| formula | symmetry | functional | result |
|---|---|---|---|
| HfAs2 (hafnium arsenide) | Pnma, no. 62 | r2SCAN | volume of the conventional unit cell (12 atoms) 224.9 Å³ |
| Ni1 O4 Se1 | Cmcm, no. 63 | r2SCAN+rVV10 | volume of the conventional unit cell 272.6 Å³; number of formula units Z 4 |
| InBr (indium bromide) | Cmcm, no. 63 | r2SCAN+rVV10 | volume of the conventional unit cell 249.0 Å³; number of atoms in the cell 8 |
| orthorhombic RuB2 | - | PBEsol | volume of the conventional unit cell (6 atoms) 53.05 Å³ |
| PbSnTe2 (lead tin telluride) | P4/mmm, no. 123 | SevenNet-l3i5 (machine-learned potential) | volume of the conventional unit cell 136.9 Å³; number of atoms in the cell 4; volume per atom 34.23 Å³ |
| SrHCl | P4/nmm | r2SCAN | volume of the conventional unit cell 117.4 Å³; number of atoms in the cell 6 |
| Li7Sn3Te3I7 | P4/mmm | r2SCAN+rVV10 | volume of the conventional unit cell (Z = 1) 579.4 Å³ |
| Sr4CoCuAg2N2 | I4/mmm | HISS | volume of the conventional unit cell (Z = 2) 439.0 Å³ |
| Ag1 N2 P1 | I-42d, no. 122 | HSE06 | volume of the conventional unit cell (Z = 4) 176.0 Å³ |
| SrWF6 (strontium tungsten fluoride) | P312, no. 149 | BEEF-vdW | volume of the conventional unit cell 143.0 Å³; number of atoms in the cell 8 |
| PdSO3 | P21/m | r2SCAN+rVV10 | volume of the conventional unit cell 139.4 Å³; number of atoms in the cell 10; volume per atom 13.94 Å³ |
| Pb1 S1 Se1 Zn1 | P3m1, no. 156 | r2SCAN | volume of the conventional unit cell (Z = 2) 221.4 Å³ |
| Zr4FeIr3 intermetallic | I4/mmm, no. 139 | SevenNet-0 (machine-learned potential) | volume of the conventional unit cell 284.9 Å³; number of formula units Z 2 |
| Rb2WO4 (rubidium tungsten oxide) | C2/m, no. 12 | r2SCAN | volume of the conventional unit cell (28 atoms) 572.0 Å³ |
| NbZn intermetallic | P4/nmm, no. 129 | HSE03 | volume of the conventional unit cell (Z = 2) 67.87 Å³ |
| MnNi5 intermetallic | Amm2, no. 38 | r2SCAN | volume of the conventional unit cell (12 atoms) 132.4 Å³ |
| YbAgGe (ytterbium silver germanide) | P-62m, no. 189 | PBE0 | volume of the conventional unit cell 194.0 Å³; number of formula units Z 3; volume per atom 21.55 Å³ |
| AuBPAs | Pmm2 | rev-vdW-DF2 | volume of the conventional unit cell (4 atoms) 66.39 Å³ |
| C26H26O2N10S14 | P-1, no. 2 | HSE06+D3 | volume of the conventional unit cell 992.9 Å³; number of formula units Z 1 |
| TlBiS2 (thallium bismuth sulfide) | R-3m, no. 166 | r2SCAN | volume of the conventional unit cell (hexagonal axes) 327.8 Å³; number of formula units Z 3 |
| TiAl2 intermetallic | I4/mmm, no. 139 | r2SCAN+D3(BJ) | volume of the conventional unit cell (6 atoms) 94.00 Å³ |
| RuNiGe2Si2 | R-3m | SevenNet-l3i5 (machine-learned potential) | volume of the conventional unit cell (hexagonal axes, Z = 3) 273.8 Å³ |
| Ag2InGaS4 (silver indium gallium sulfide) | I-4, no. 82 | HSE06+D3 | volume of the conventional unit cell (16 atoms) 356.8 Å³ |
| Al3 As3 In1 Sb1 | Pmm2, no. 25 | SCAN | volume of the conventional unit cell 204.5 Å³; number of atoms in the cell 8; volume per atom 25.57 Å³ |